CuSc₃O₅ in P2₁/m, monoclinic by r2SCAN meta-GGA → volume of the unit cell 435.6 Å³, number of atoms in the cell 36
Ti₂SnAsTe₂ in P4̄m2, tetragonal by r²SCAN+D3(BJ) → volume of the unit cell 124.9 Å³, number of formula units Z 1
SrYPt₂P₂ in P3̄m1, trigonal by PET-OMAD-S (machine-learned potential) → volume of the unit cell 120.0 Å³, number of formula units Z 1
Pb₅Ge₂Sn₃ in Imm2, orthorhombic by PET-MAD-S 1.6 (machine-learned potential) → volume of the unit cell (20 atoms) 716.1 Å³
TaMoIrCo₅ in Amm2, orthorhombic by GGA-PBE → volume of the unit cell (Z = 2) 198.1 Å³
V₄Mo in R3̄m, rhombohedral by PET-OMat-S (machine-learned potential) → volume of the unit cell (hexagonal axes) 208.3 Å³, number of formula units Z 3, volume per atom 13.88 Å³
olivine LiFeAsO₄ in Pnma, orthorhombic by GGA-PBE (remark: not the ground state) → volume of the unit cell (28 atoms) 321.7 Å³
CdPb₃Se₃Te in R3m, rhombohedral by r2SCAN meta-GGA → volume of the unit cell (hexagonal axes) 784.6 Å³, number of formula units Z 3
Ta₃Mo(PO₄)₆ in R3, rhombohedral by r²SCAN+U → volume of the unit cell (hexagonal axes, Z = 3) 1458 Å³
AgSb2PSe2 in I-4m2 by PET-OMat-S (machine-learned potential) (remark: doubtful: it relaxed to a cell whose proportions differ from the given one's by over 8%) → volume of the unit cell (Z = 2) 351.9 Å³, volume per atom 29.32 Å³
Ba2SbNbO6 in Amm2 by r2SCAN meta-GGA → volume of the unit cell 302.1 Å³, number of atoms in the cell 20
Rb₂Na₂MgZn₃As₄ in Fmm2, orthorhombic by HSE06 hybrid DFT → volume of the unit cell (48 atoms) 1227 Å³
ScRuNiSn in F-43m by r2SCAN meta-GGA → volume of the unit cell (16 atoms) 251.2 Å³
CaAuZn₂Ga in Fmm2, orthorhombic by PET-MAD-S 1.6 (machine-learned potential) → volume of the unit cell 390.3 Å³, number of formula units Z 4
L12 TiZn₃ in Pm3̄m, cubic by PET-OMAD-S (machine-learned potential) → volume of the unit cell (Z = 1) 57.23 Å³
Mn₄Pd₂AlBi in Cm, monoclinic by PET-OMat-S (machine-learned potential) (remark: not the ground state) → volume of the unit cell 261.0 Å³, number of formula units Z 2